Task: estimate the r²SCAN+rVV10 result for the cubic CaF2(111)/cubic RbCl(100) interface.
Answer: ideal work of separation 0.25 J/m2, smallest cross-interface atomic separation 2.91 Å and interfacial dipole 0.65 eV

Q: What does r²SCAN+rVV10 give for the hexagonal Pt2Ge(10-10)/hexagonal YB2(10-11) interface?
A: The ideal work of separation is 3.63 J/m2, the smallest cross-interface atomic separation is 2.21 Å and the contact potential is 1.73 eV.

Q: What does r²SCAN+rVV10 give for I4/mcm Pt3Ge(112) on P4/nmm TmOI(001) (remark: this method failed a lab check: work of separation)?
A: The ideal work of separation is 0.60 J/m2.

Q: What does r²SCAN+rVV10 give for the rhombohedral Bi2Se3(0001)/orthorhombic RuGa2(001) interface?
A: The ideal work of separation is 0.81 J/m2, the smallest cross-interface atomic separation is 2.53 Å and the interfacial dipole is 0.36 eV.